[r2SCAN] VMoPt2 (No. 123): V/N = 14.7 A^3/atom
[r2SCAN] amorphous aluminum boron zirconium oxynitride (Al0.64B0.21Zr0.15O1.266N0.206) (remark: a learned potential made the glass): dielectric constant κ (static) = 9.477
[r²SCAN+U shifted to the HSE06 gap] RbNi4(PO4)3 (Pnnm): direct-transition absorption onset at α = 1 × 10⁴ cm⁻¹ = 5.00 eV, calculated offset of the absorption onset above the band gap = 0.41 eV, direct-transition absorption onset at α = 10 × 10⁴ cm⁻¹ = 5.47 eV, direct contribution to the absorption coefficient at 589 nm = 0.00 per μm, η_max of an ideal 0.5 μm thick solar cell (direct transitions only) = 0.0 %
[PET-OMat-S (machine-learned potential)] AuIrS2 (No. 166): lowest zone-center optical phonon frequency (negative if imaginary) = 74.65 cm^-1
[r²SCAN+rVV10] V2SiSe5 (R-3m): D_calc = 5.25 g cm⁻³, energy relative to the most stable decomposition products = 144 meV atom⁻¹, E_coh = 4.20 eV/atom, density of states at the Fermi level = 0.41 per eV per atom
[GFN1-xTB (tight binding)] ordered Ga0.2Al0.8As (No. 119): lowest zone-center optical phonon frequency (negative if imaginary) = 51.67 cm^-1
[PBEsol with spin–orbit coupling] TaW3 (No. 123): median phonon energy weighted by contribution to the resistivity at 77 K = 19 meV
[r2SCAN] Sc2Ga3Al (P63/mmc): colour parameter L* = 79, color coordinate a* = 1, b* value = -2, C* (CIELAB color) = 2
[r²SCAN+SOC] Ba4Ag3AuSb4 (No. 5) (remark: doubtful: it includes the strain energy of another functional's geometry): ΔE_f = -0.92 eV/atom
[CHGNet 0.3.0+D3(BJ) (machine-learned potential)] Sc3VO4Br4 (No. 42), at a pressure of 3 GPa: lowest zone-center optical phonon frequency (negative if imaginary) = 20.25 cm^-1
[r2SCAN] FeNiPt2 (No. 123): D_calc = 15.50 g cm⁻³, E_coh = 5.40 eV/atom, density of states at the Fermi level = 0.977 per eV per atom [expt.: density 15.39 g/cm³ (ferronickelplatinum, calculated from X-ray cell)]
[r2SCAN] K3CuO3 (No. 2): r2SCAN band gap without spin-orbit coupling = 1.49 eV
[r2SCAN] (104) ordered PtHg0.25Zn0.75 surface (No. 123): vacuum work function = 4.97 eV
[r2SCAN] Ag3Sn2Sb (P4/mmm) (remark: doubtful): reflectance at 589 nm = 72.25 %, refractive index at 589 nm = 2.099, extinction coefficient k at 589 nm = 4.545
[r²SCAN+rVV10] R-3m PtCoO2(0001) on P63mc AlN(11-20) (remark: this method failed a lab check: work of separation): W_sep = 4.34 J m⁻²
[HSE06] alpha-Al2O3 (R-3c), B on O's site (remark: further charges may be stable): (0/-1) defect level above the top of the valence band = 4.93 eV, (0/-1) defect level below the bottom of the conduction band = 3.16 eV, (-1/-2) defect level above the top of the valence band = 6.19 eV, (-1/-2) defect level below the bottom of the conduction band = 1.90 eV, (-2/-3) defect level above the top of the valence band = 7.58 eV, (-2/-3) defect level below the bottom of the conduction band = 0.52 eV
[r²SCAN+rVV10] C4H5CuN2S3 (No. 14): E_hull = 188 meV atom⁻¹, E_coh = 4.40 eV/atom, D_calc = 2.18 g cm⁻³
[r2SCAN] Sn(AsO4)(OH) (No. 2): V/N = 12.5 A^3/atom
[r2SCAN] CeCo9Ga4 (No. 140): ΔE_f = -0.17 eV/atom
[r²SCAN+rVV10] TiN(100)/K3OI(110): shortest nearest-neighbor distance across the interface = 2.81 angstrom, interface dipole Δ = 1.41 eV
[r²SCAN+U+rVV10] KCo2PdBr8 (No. 2): Co–Br nearest-neighbor distance = 2.34 angstrom, Pd–Br nearest-neighbor distance = 2.49 angstrom, K–Br nearest-neighbor distance = 3.62 angstrom
[PBEsol] SrPdSb (No. 194): unit cell dimension a = 4.509 angstrom, cell parameter along the c axis = 8.999 angstrom, D_calc = 6.619 g cm⁻³, avg. NN distance r_NN = 2.882 angstrom
[r2SCAN] Mg4HfNb3N8 (R-3m): N_5d(E_F) of Hf in states/(eV·Hf atom) = 0.22, N_4d(E_F) of Nb in states/(eV·Nb atom) = 0.79, N_2p(E_F) of N in states/(eV·N atom) = 0.14
[r2SCAN] AgRhSe2 (No. 12): energy separation between the two highest valence bands = 0.17 eV
[Boltzmann equation in PET-OMat, on a structure that the potential relaxed and DFT didn't] FeTiO3 (No. 2), temperature: 300, grain: 50 (remark: without scattering by spins): average κ_L at 300 K (MLIP, BTE) = 5.61 W m-1 K-1, MLIP-BTE lattice thermal conductivity κ_L in the best-conducting direction at 300 K = 6.25 W m-1 K-1, smallest eigenvalue of κ_lat (ML potential, phonon BTE, T = 300 K) = 5.28 W m-1 K-1, MLIP-based Boltzmann-transport lattice thermal conductivity anisotropy (highest/lowest direction) at 300 K = 1.18, isotopically pure mean κ_L at 300 K (MLIP, BTE) = 5.62 W m-1 K-1, κ_lat (a axis, 300 K, MLIP-BTE) = 5.73 W m-1 K-1 [expt.: FeTiO3 (ilmenite, R-3): thermal conductivity 2.38 W/(m K) (293 K), thermal conductivity 2.2 W/(m K) (293 K)]
[HSE06] Mn3(BO3)2 (Pnnm): calculated min. direct gap = 4.24 eV
[r2SCAN] Sc6SiS4 (No. 63): avg. Bader vol. (Sc) = 12.2 Å^3, avg. Bader vol. (Si) = 33.7 Å^3, avg. Bader vol. (S) = 24.6 Å^3
[r2SCAN] Sr3Ag4Si4 (No. 71): reflectivity at 450 nm = 36 %, reflectivity at 550 nm = 40 %, reflectivity at 633 nm = 43 %, reflectivity at 650 nm = 43 %
[r2SCAN] Y2Si2O7 (No. 227), -1% [110] uniaxial strain: elastic strain energy = 1.260 meV atom⁻¹, axial stress under uniaxial loading (tensile positive) = -3.688 GPa
[MACE-MPA-0 (machine-learned potential)] NbMnRuGa (No. 216) (remark: without LO-TO splitting): highest optical phonon frequency at Γ = 237 cm^-1
[r2SCAN] Fe3Pd12Cu (P4/mmm): magnetization M = 0.88 μ_B/atom
[r2SCAN] La3N2S (No. 164): elastic constant C11 = 180 GPa, elastic constant C12 = 74.6 GPa, elastic constant C13 = 74.7 GPa, elastic constant C33 = 185 GPa, elastic constant C44 = 66.4 GPa, elastic constant C14 = 9.4 GPa